Q: What does HSE06 give for As in place of Si at the interface of SiO2 on Si(001), model with a dimer (1.69×10¹⁴ per cm²) (remark: energies inside the oxide are probably several eV too high; an idealized interface; this method failed its lab check)?
A: The energy change on moving the impurity from the main interface site to a substitutional site in the silicon interior is 0.09 eV, the energy for Si-site substitution in the second atomic layer of Si with respect to the main interfacial site is 0.00 eV and the energy for Si-site substitution in the SiO2 interior with respect to the main interfacial site is 6.35 eV.

Task: estimate the r2SCAN result for Mg in place of In at the interface of TiN(001) on InP(001) (1.43×10¹⁴ per cm²) (remark: a nearly equal site gives another shift; a lone dopant may differ; an idealized interface; this method failed its lab check on Si and Ge).
Answer: energy for In-site substitution in the InP interior with respect to the main interfacial site 0.63 eV, energy change on moving the dopant from the main interface site to the In site in the sixth atomic layer on the InP side 0.42 eV, energy on the In site in the fourth atomic layer of InP relative to the main interface site 0.10 eV and relative energy (In site in the 2nd atomic layer of InP vs. main interface site) 0.00 eV

Q: What does r2SCAN give for Y3Si5(0001)/Si(111) contact with Ge dopant atoms on interfacial Si sites (sheet concentration of 1.3×10¹⁴ atoms/cm²) (remark: an idealized interface; this method failed its lab check)?
A: The energy change on moving the impurity from the main interface site to a substitutional site in the silicon interior is 0.15 eV, the energy change on moving the solute from the main interface site to a substitutional site in the 6th Si atomic layer is 0.15 eV, the energy at the substitutional site in the third Si atomic layer relative to the main interface site is 0.16 eV, the energy for Si-site substitution in the second atomic layer of Si with respect to the main interfacial site is 0.16 eV, the substitutional impurity energy in the first atomic plane of silicon, referenced to the principal interfacial site is 0.00 eV and the interfacial interstitial energy relative to the main interface site is 0.19 eV.

Task: estimate the r2SCAN result for interstitial H at the TiN(001)/InP(001) interface (sheet concentration of 1.43×10¹⁴ atoms/cm²) (remark: the contact is strongly strained; an idealized interface; this method failed its lab check on Si and Ge).
Answer: E(interstitial in InP bulk) − E(main interface site) 1.95 eV, interfacial interstitial energy relative to the main interface site 0.00 eV and E(interstitial in TiN bulk) − E(main interface site) 2.72 eV

Task: estimate the r2SCAN result for Se_Si at the TiN(001)/Si(001) interface (sheet concentration of 1.35×10¹⁴ atoms/cm²) (remark: a lone dopant may differ; an idealized interface; this method failed its lab check).
Answer: energy change on moving the impurity from the main interface site to a substitutional site in the silicon interior 2.98 eV, energy at the substitutional site in the seventh Si atomic layer relative to the main interface site 2.90 eV, energy at the substitutional site in the third Si atomic layer relative to the main interface site 1.76 eV and substitutional impurity energy in the first atomic plane of silicon, referenced to the principal interfacial site 0.00 eV